Computed values

r2SCAN+rVV10 predicts that Rb2LiTiSb2 (Ibam) has a Ti-projected spin moment magnitude from a calculation with spin-orbit coupling of 0.97 Bohr magnetons. r2SCAN+rVV10 predicts that Sc3SbTe2 (C2/c) has a N(EF) with SOC of 0.56 per eV per atom. r2SCAN with HSE06 band edges gives the oxygen self-interstitial in BaZnO2 (barium zincate) (P3_121) (at the allowed chemical potentials that minimize its formation energy) an energy of formation for net charge +2 with the electron chemical potential at the VBM of 1.91 eV, an energy of formation for net charge +1 with the electron chemical potential at the VBM of 1.67 eV, an energy of formation for net charge 0 with the electron chemical potential at the VBM of 1.61 eV, an energy of formation for net charge -1 with the electron chemical potential at the VBM of 3.09 eV and an energy of formation for net charge -2 with the electron chemical potential at the VBM of 4.92 eV. GGA-PBEsol gives Pd5InSb (P4/mmm) a C33 of 202.1 GPa, a C44 of 79.90 GPa, a Poisson's ratio (Hill) of 0.348, a longitudinal sound speed in the polycrystalline material of 4.634 km/s, an isotropic aggregate VS of 2.239 km/s and a θD from elastic constants of 291.9 K. r²SCAN gives ScRhAu2 (I4/mmm) an Im ε_inter at ħω = 3 eV of 25 and an Im ε_inter at ħω = 5 eV of 7.6. r2SCAN+rVV10 gives RbNa5I6 (C2/m) a nearest-neighbour bond length d(Na–I) of 3.09 Å and a nearest-neighbour bond length d(Rb–I) of 3.48 Å. r²SCAN gives LaY2Al (Immm) a reflectivity for light of wavelength 450 nm of 57 %, a reflectivity for light of wavelength 550 nm of 57 %, a reflectivity for light of wavelength 633 nm of 57 % and a reflectivity for light of wavelength 650 nm of 57 %. r²SCAN predicts that BaIn2Sn2 (I4/mmm) has a plasma frequency of 5.70 eV, a vF,rms of 11.0 ×10⁵ m/s, a λ × ρ0 of 18.0 ×10⁻¹⁶ Ω m², a min. plasma freq. of 2.09 eV, an ωp,max of 6.82 eV and a product of bulk resistivity and mean free path (ρ0λ) along the optimal axis of 12.9 ×10⁻¹⁶ Ω m². r2SCAN with HSE06 band edges predicts that a substitutional antimony impurity at the sulfur site in zinc-blende ZnS (F-43m) has a number of unpaired electrons (q = +1) of 2, a number of unpaired electrons (q = 0) of 1 and a number of unpaired electrons (q = -1) of 0.00. r2SCAN+rVV10 gives La4CuAu2Sb8 (I-42m) a Re(ε) at 633 nm of 6.7 and an optical dielectric constant (imaginary part, 633 nm) of 13. r2SCAN with HSE06's shift gives melt-quenched amorphous Hf-Si-O (cation ratio Hf:Si = 74:26) (remark: a learned potential made the glass) a computed Tauc bandgap Eg of 5.720 eV and a refractive index at 633 nm of 1.929. rMS-RPBEl gives Ti5PbSi2 (I4/mcm) (remark: doubtful: it includes the strain energy of another functional's geometry) a ΔHf of -0.52 eV per atom. PBEsol+U gives Ba2Ru3O10 (C2/m) (remark: has imaginary modes) an electronic dielectric constant of 8.85, an optical refractive index of 2.97, a birefringence of 1.052, a reflectivity below the band gap of 0.247, an electronic polarizability volume of 36.5 Å³ per formula unit and an ωLO,max of 760 cm⁻¹. r2SCAN with HSE06 band edges gives antisite sulfur on the tellurium sublattice in Cu2CdGeTeS3 (Cm) (at the allowed chemical potentials that minimize its formation energy) (remark: Its formation energy is below zero at every Fermi level, so either the crystal takes up this defect in bulk, or a competing phase that would limit it isn't listed) an energy of formation for net charge 0 with the electron chemical potential at the VBM of -0.15 eV and an energy of formation for net charge -1 with the electron chemical potential at the VBM of 1.55 eV. GGA-PBEsol gives PtSbTe (P2_13) (compare: mixture) a V0 (PBEsol) of 23.34 Å3/atom and an energy of formation ΔEf (GGA-PBEsol) of -0.416 eV per atom. r2SCAN+rVV10 shifted to the HSE06 gap predicts that NaTlAc2Te4 (P2/m) has a refractive index extrapolated to infinite wavelength of 2.65, an electronic dielectric constant of 7.04, a refractive index at 589 nm of 2.97, a birefringence Δn at long wavelengths of 0.079, an optical anisotropy Δn (589 nm) of 0.130 and an energy at which direct absorption first reaches 1 per micrometre of 2.56 eV. r²SCAN predicts that ScCuGa (C2/m) has a stiffness matrix element C46 of 14.3 GPa. r²SCAN predicts that ScTiTaO6 (P4_2nm) has an electron effective mass m* of 2.40 mₑ. r²SCAN gives RbB18N18(N3) (Pm) a density of 2.19 g/cm³, an energy relative to the most stable decomposition products of 14 meV atom⁻¹ and an atomisation energy per atom of 6.56 eV per atom. GGA-PBEsol predicts that I substituting for Se (site 2 of 2) in Y6Ge2SbSe3 (P-1) (1 in 12) has a substitution energy of 1.49 eV. r2SCAN with spin–orbit coupling predicts that holes in AgMg2InSe4 (Cm) (remark: The undoped crystal's own electrons and holes change the coefficient by 10 μV/K or more up to 10¹⁸ per cm³ at 600 K and up to 10¹⁹ at 900 K, and the second set's often at heavier doping and lower temperature too. Those values, of which some even have their sign reversed, hang on the gap, and on giving electrons and holes the same relaxation time. r2SCAN usually makes a gap too narrow. HSE06 gives these bands a gap of 1.15 eV) has a S (900 K, doping 1e+18 cm⁻³) of -114 uV/K, a S (900 K, doping 1e+19 cm⁻³) of 410 uV/K, a S (900 K, doping 1e+20 cm⁻³) of 289 uV/K and a S (900 K, doping 1e+21 cm⁻³) of 95 uV/K. r2SCAN+rVV10 gives SrSb (P63/mmc) a N(EF) with SOC of 0.32 per eV per atom. r2SCAN+U+rVV10 gives MnBC5O5Cl2 (Fdd2) a magnitude of CQ(B) of 2.85 MHz, a highest-frequency B NQR line of 1.50 MHz, an EFG Vzz (Cl) of 18.9 ×10²¹ V/m², an asymmetry parameter of the electric field gradient at Cl of 0.63, a magnitude of CQ(Cl) of 37.3 MHz and a highest-frequency Cl NQR line of 19.9 MHz. r²SCAN gives cubic iron germanide a density of 8.10 g/cm³, an energy relative to the most stable decomposition products of 164 meV atom⁻¹, an atomisation energy per atom of 4.16 eV per atom and a total DOS at the Fermi energy of 0.30 per eV per atom.